* CaI2·2H2O [C2/m]: r2SCAN+rVV10 iodine electric field gradient (Vzz) 8.09 ×10²¹ V/m², η of the EFG at I 0.69, magnitude of the I quadrupole coupling constant 135 MHz, highest ν_NQR(I) 37.5 MHz
* BaRhIrZn [R3m]: DFT (r2SCAN) barium electric field gradient (Vzz) -17.5 ×10²¹ V/m², η of the EFG at Ba 0.00, magnitude of the Ba quadrupole coupling constant 100 MHz, highest ν_NQR(Ba) 50.0 MHz, η of the EFG at Rh 0.00
* Cs2NiWS4 [Fddd]: r2SCAN+rVV10 cesium electric field gradient (Vzz) -4.74 ×10²¹ V/m², η of the EFG at Cs 0.42, magnitude of the Cs quadrupole coupling constant 0.393 MHz, highest ν_NQR(Cs) 0.083 MHz, nickel electric field gradient (Vzz) -2.56 ×10²¹ V/m², η of the EFG at Ni 0.16
* BaYPd10 [Pmmm]: DFT (r2SCAN) barium electric field gradient (Vzz) 5.87 ×10²¹ V/m², η of the EFG at Ba 0.37, magnitude of the Ba quadrupole coupling constant 33.5 MHz, highest ν_NQR(Ba) 17.1 MHz, yttrium electric field gradient (Vzz) 9.04 ×10²¹ V/m², η of the EFG at Y 0.14
* CsTl2AlF6 [R-3m]: DFT (r2SCAN) cesium electric field gradient (Vzz) -14.9 ×10²¹ V/m², η of the EFG at Cs 0.00, magnitude of the Cs quadrupole coupling constant 1.23 MHz, highest ν_NQR(Cs) 0.264 MHz, thallium electric field gradient (Vzz) 0.29 ×10²¹ V/m², η of the EFG at Tl 0.00
* Fr2NiCl4 [I4/mmm]: r2SCAN+U+rVV10 francium electric field gradient (Vzz) 3.85 ×10²¹ V/m², η of the EFG at Fr 0.00, nickel electric field gradient (Vzz) -5.73 ×10²¹ V/m², η of the EFG at Ni 0.00, magnitude of the Ni quadrupole coupling constant 22.4 MHz, highest ν_NQR(Ni) 11.2 MHz
* LaYRh2 [P4/mmm]: DFT (r2SCAN) lanthanum electric field gradient (Vzz) -8.99 ×10²¹ V/m², η of the EFG at La 0.00, magnitude of the La quadrupole coupling constant 44.8 MHz, highest ν_NQR(La) 9.60 MHz, yttrium electric field gradient (Vzz) 1.01 ×10²¹ V/m², η of the EFG at Y 0.00
* SrCoCmO4 [I4mm]: r2SCAN+U strontium electric field gradient (Vzz) -3.00 ×10²¹ V/m², η of the EFG at Sr 0.00, magnitude of the Sr quadrupole coupling constant 22.1 MHz, highest ν_NQR(Sr) 3.69 MHz, cobalt electric field gradient (Vzz) 2.45 ×10²¹ V/m², η of the EFG at Co 0.22
* ordered Rb0.5K0.5AlSn [P4mm]: DFT (r2SCAN) rubidium electric field gradient (Vzz) 0.15 ×10²¹ V/m², η of the EFG at Rb 0.00, magnitude of the Rb quadrupole coupling constant 0.485 MHz, highest ν_NQR(Rb) 0.243 MHz, potassium electric field gradient (Vzz) 1.02 ×10²¹ V/m², η of the EFG at K 0.00
* YPd4Al3 [R-3m]: DFT (r2SCAN) yttrium electric field gradient (Vzz) -2.77 ×10²¹ V/m², η of the EFG at Y 0.00
* HgSn3SbAs [P2_1/m]: r2SCAN+rVV10 antimony electric field gradient (Vzz) 6.39 ×10²¹ V/m², η of the EFG at Sb 0.97, magnitude of the Sb quadrupole coupling constant 83.9 MHz, highest ν_NQR(Sb) 22.3 MHz, arsenic electric field gradient (Vzz) 1.75 ×10²¹ V/m², η of the EFG at As 0.67
* La2Pd15Au2 [R-3m]: DFT (r2SCAN) lanthanum electric field gradient (Vzz) 4.60 ×10²¹ V/m², η of the EFG at La 0.00, magnitude of the La quadrupole coupling constant 22.9 MHz, highest ν_NQR(La) 4.91 MHz
* YRh2Si [P6_3/mmc]: DFT (r2SCAN) rhodium electric field gradient (Vzz) 6.03 ×10²¹ V/m², η of the EFG at Rh 0.80
* RbGe3NbO9 [P-6c2]: DFT (r2SCAN) rubidium electric field gradient (Vzz) 4.43 ×10²¹ V/m², η of the EFG at Rb 0.00, magnitude of the Rb quadrupole coupling constant 14.3 MHz, highest ν_NQR(Rb) 7.14 MHz, germanium electric field gradient (Vzz) 5.13 ×10²¹ V/m², η of the EFG at Ge 0.38
* RuPdAs6 [C2/m]: DFT (r2SCAN) ruthenium electric field gradient (Vzz) -1.29 ×10²¹ V/m², η of the EFG at Ru 0.92, magnitude of the Ru quadrupole coupling constant 14.3 MHz, highest ν_NQR(Ru) 3.84 MHz
* ThRuIn [C2/m]: DFT (r2SCAN) thorium electric field gradient (Vzz) 43.5 ×10²¹ V/m², η of the EFG at Th 0.05, magnitude of the Th quadrupole coupling constant 3272 MHz, highest ν_NQR(Th) 981 MHz, ruthenium electric field gradient (Vzz) 19.9 ×10²¹ V/m², η of the EFG at Ru 0.56
* Cu2CoF6 [C2/m]: r2SCAN+U copper electric field gradient (Vzz) -22.4 ×10²¹ V/m², η of the EFG at Cu 0.09, magnitude of the Cu quadrupole coupling constant 119 MHz, highest ν_NQR(Cu) 59.5 MHz, cobalt electric field gradient (Vzz) 8.09 ×10²¹ V/m², η of the EFG at Co 0.16
* La4N2Te3 [C2/c]: r2SCAN+rVV10 nitrogen electric field gradient (Vzz) 0.75 ×10²¹ V/m², η of the EFG at N 0.56, magnitude of the N quadrupole coupling constant 0.368 MHz, highest ν_NQR(N) 0.328 MHz
* Cm4SiS3 [I4/mmm]: DFT (r2SCAN) silicon electric field gradient (Vzz) -0.84 ×10²¹ V/m², η of the EFG at Si 0.27
* LaAlSn [I4_1md]: DFT (r2SCAN) lanthanum electric field gradient (Vzz) 0.82 ×10²¹ V/m², η of the EFG at La 0.68, magnitude of the La quadrupole coupling constant 4.09 MHz, highest ν_NQR(La) 0.834 MHz, aluminum electric field gradient (Vzz) -0.66 ×10²¹ V/m², η of the EFG at Al 0.23
* Ta4CoAs [I422]: DFT (r2SCAN) tantalum electric field gradient (Vzz) 20.7 ×10²¹ V/m², η of the EFG at Ta 0.97, magnitude of the Ta quadrupole coupling constant 1583 MHz, highest ν_NQR(Ta) 305 MHz, cobalt electric field gradient (Vzz) 7.49 ×10²¹ V/m², η of the EFG at Co 0.01
* SrSn2GeBr8 [P2/m]: r2SCAN+rVV10 strontium electric field gradient (Vzz) -2.12 ×10²¹ V/m², η of the EFG at Sr 0.85, magnitude of the Sr quadrupole coupling constant 15.7 MHz, highest ν_NQR(Sr) 2.45 MHz, tin electric field gradient (Vzz) -1.43 ×10²¹ V/m², η of the EFG at Sn 0.36
* BaPt2O6 [P-31m]: DFT (r2SCAN) barium electric field gradient (Vzz) -9.65 ×10²¹ V/m², η of the EFG at Ba 0.00, magnitude of the Ba quadrupole coupling constant 55.1 MHz, highest ν_NQR(Ba) 27.5 MHz, oxygen electric field gradient (Vzz) -10.4 ×10²¹ V/m², η of the EFG at O 0.65
* Mn3WO6 [R-3]: r2SCAN+U manganese electric field gradient (Vzz) 3.22 ×10²¹ V/m², η of the EFG at Mn 0.87, magnitude of the Mn quadrupole coupling constant 25.7 MHz, highest ν_NQR(Mn) 6.94 MHz